Cd2ZrF8·6H2O (No. 15) / r2SCAN+rVV10 / unit cell volume 1088 Å³ / number of atoms in the cell 116 / volume per atom 9.380 Å³
Cu3Mn2O4F2 (No. 12) / r2SCAN meta-GGA / unit cell volume 250.8 Å³ / number of formula units Z 2